First-principles data

We ran r²SCAN on a substitutional Cu impurity at the Zr site in glassy O$_{66.67}$Zr$_{33.33}$ (mean over sites) (remark: the same calculation in HSE06 failed its lab check; a learned potential made the glass) and found that its transition level above valence band (-1/-2) is 1.19 eV, its transition level above valence band (-2/-3) is 2.67 eV and its transition level above valence band (0/-2) is 0.78 eV.